DFT results

- SnC (P63/mmc): LDA cell volume (4 atoms) 88.56 Å³